Simulation summary

DFT-LDA gives α-germanium telluride a frequency of the lowest Γ-point optical mode (negative values denote imaginary frequencies) of 73.72 cm-1.
r2SCAN meta-GGA gives MoFeSi (#62) a theoretical electronic band gap of 0.00 eV.
DFT (PBE) gives BaCaAsH (#187) a mass density of 4.13 g cm⁻³, a decomposition energy (negative if stable) of 18 meV atom⁻¹ and a cohesive energy (E_coh) of 3.18 eV per atom.
PBE force theorem gives C15 ScFe2 (transition: Curie) a Weiss constant θ from force-theorem Jij of 1078 K, a magnon bandwidth from the magnetic force theorem of 470 meV and a spin-wave stiffness D from the magnetic force theorem of 554 meV Å².